Computed values

| Compound | Space group | Method | Birefringence magnitude | Real part of the refractive index |
|---|---|---|---|---|
| rhombohedral NaO<sub>6</sub>ScTi<sub>2</sub> | R3 | PBE0, of the electrons alone, at long wavelengths | 0.529 | 1.894 |